DFT results

r2SCAN+rVV10 with HSE06 band edges run on I-42d ZnSnAs2(100) on I-42d ZnGeAs2(100), fit 3 (remark: not checked against measurements) finished: valence offset (film less substrate) = -0.01 eV, conduction offset (film less substrate) = -0.38 eV
DFT (r2SCAN) run on Pb3SeTe2 [Immm] finished: calculated smallest direct gap = 0.850 eV
DFT (r2SCAN) run on Cs2MnFe(CN)6 [Fm-3m] finished: other spins edge below the valence band top = 0.84 eV, other spins edge above the conduction band bottom = 0.87 eV
DFT (PBEsol) run on Zr7C3N4 [C2/m] finished: density of states within about 0.4 eV of the Fermi level = 0.260 states/eV per atom
DFT (r2SCAN) run on AlGe2Sb [I-42d], +1.6% biaxial strain in the (001) plane (remark: without LO-TO splitting) finished: highest zone-center phonon frequency = 357 cm-1
hybrid DFT (HSE06) run on La2VWN4 [P4/mmm], SL with (m, n) = (1, 1) finished: calculated band gap = 0.0 eV
DFT (r2SCAN) run on ZrCuGa [P-6m2] finished: bulk modulus = 132 GPa
r2SCAN+U shifted to the HSE06 gap run on NiRhF6 [P312] finished: refractive index at 589 nm (across c) = 2.06, refractive index at 589 nm (along c) = 2.18
r2SCAN+rVV10 run on Al8Sn [I4/mmm] finished: density of states within about 0.2 eV of the Fermi level = 0.384 states/eV per atom
DFT (r2SCAN) run on Na2Sr(CO3)2 [R-3] finished: electron mass (in the ab plane) = 0.64 m_e, electron mass (along c) = 0.61 m_e
DFT (r2SCAN) run on CaFeAgP [P4/nmm] finished: field gradient Vzz (Ag) = 13.2 ×10²¹ V/m², field gradient's asymmetry (Ag) = 0.00, field gradient Vzz (P) = 0.74 ×10²¹ V/m², field gradient's asymmetry (P) = 0.41
hybrid DFT (HSE06) run on chalcopyrite MgGeAs2 finished: calculated band gap = 1.6 eV
DFT (r2SCAN) run on Nb5Si3 [I4/mcm], (101) surface, ending in half a plane of Si over Nb finished: surface energy = 2.7 J/m2
DFT (r2SCAN) run on ZnGa6Sn2 [C2/m] finished: unscreened plasma energy of free electrons = 6.82 eV, least unscreened plasma energy over polarisations = 6.09 eV, lowest plasmon = 13.44 eV, plasmonic quality −ε1/ε2 at 633 nm = 0.98, sunlight absorbed by an opaque piece = 20 %, daylight through a 10 nm film = 13 %
DFT (r2SCAN) run on NbCuGa [I4/mmm] finished: states at the Fermi level = 0.41 per eV per atom
r2SCAN+rVV10 run on Ca2SnSe3 [P-3m1] finished: volume = 26 Å³/atom
hybrid DFT (HSE06) run on BaAl2SiSe6 [P1] finished: calculated band gap = 3.3 eV
DFT (r2SCAN) run on Hf2Rh5As [Pbam] finished: field gradient Vzz (Hf) = -8.94 ×10²¹ V/m², field gradient's asymmetry (Hf) = 0.08, quadrupole coupling size (Hf) = 728 MHz, highest NQR line (Hf) = 156 MHz, field gradient Vzz (As) = 9.07 ×10²¹ V/m², field gradient's asymmetry (As) = 0.37
DFT (r2SCAN) run on Mn2Os(CN)6 [P-31m], 300 K finished: frequency below which heat is carried in 100 nm grains (50%) = 59 cm-1, frequency below which heat is carried in 100 nm grains (90%) = 152 cm-1
r2SCAN+rVV10 run on BaInBi2 [P4/mmm] finished: mean Bader charge (Ba) = 1.15 e, mean Bader charge (In) = -0.01 e, mean Bader charge (Bi) = -0.57 e
DFT (r2SCAN) run on Ba4CaGe [R-3m] finished: density = 3.25 g/cm³, cohesive energy = 2.50 eV/atom, states at Fermi level = 0.67 per eV per atom
r2SCAN+D3(BJ) run on As4SO7 [P-1] finished: hole mass (harmonic mean over directions) = 1.567 m_e
r2SCAN+rVV10 run on Rb2Li2P2Se6 [C2/m] finished: mean electron effective mass = 0.54 m_e
DFT (r2SCAN) run on Ba2RhAg2 [C2/m] finished: mean Bader charge (Ba) = 1.13 e, mean Bader charge (Rh) = -0.96 e, mean Bader charge (Ag) = -0.66 e
r2SCAN+rVV10 and r2SCAN run on SnGe3S4 [Pm] finished: strongest infrared line = 201 cm-1, strongest infrared line's intensity = 1407 km/mol, total infrared intensity = 4665 km/mol, highest polar longitudinal frequency = 334 cm-1
HSE06+D3 run on TeS2 [R-3m] finished: net magnetic moment = 0.0 μB/atom
DFT (r2SCAN) run on PaOsSn [P-62m] finished: plasma frequency = 1.87 eV, rms Fermi velocity = 2.88 ×10⁵ m/s, resistivity times mean free path = 46.2 ×10⁻¹⁶ Ω m², lowest plasma frequency = 1.51 eV, highest plasma frequency = 2.45 eV, resistivity times mean free path along best axis = 28.2 ×10⁻¹⁶ Ω m²
DFT (r2SCAN) run on Ti2Fe21B6 [Fm-3m] finished: field gradient Vzz (Ti) = 0.00 ×10²¹ V/m², field gradient Vzz (B) = 0.39 ×10²¹ V/m², field gradient's asymmetry (B) = 0.00, quadrupole coupling size (B) = 0.383 MHz, highest NQR line (B) = 0.191 MHz
r2SCAN+rVV10 with HSE06 band edges run on CdSiSb2 [I-42d], antimony-site carbon, optimal growth conditions for forming the defect finished: formation energy with Fermi level at valence band top (charge 0) = 2.92 eV, formation energy with Fermi level at valence band top (charge -1) = 2.94 eV
DFT (r2SCAN) run on YMgPtCu [F-43m] finished: unscreened plasma energy of free electrons = 6.20 eV, lowest plasmon = 12.84 eV, plasmonic quality −ε1/ε2 at 633 nm = 1.2, sunlight absorbed by an opaque piece = 30 %, daylight through a 10 nm film = 51 %, mean interband ε2 from 800 to 2500 nm = 28
DFT (r2SCAN) run on HfZrSbP [P-3m1], 121Sb Mössbauer spectrum finished: isomer shift against InSb (Sb) = 1.45 mm/s, quadrupole coupling (Sb) = 1.82 mm/s, field gradient Vzz (Sb) = -4.16 ×10²¹ V/m², field gradient's asymmetry (Sb) = 0.00
HSE06 with spin–orbit coupling run on SrAgAsO4 [Cmcm], holes finished: highest power factor over relaxation time (300 K) = 21 ×10¹⁰ W/(m K² s), highest power factor over relaxation time (600 K) = 47 ×10¹⁰ W/(m K² s), highest power factor over relaxation time (900 K) = 62 ×10¹⁰ W/(m K² s)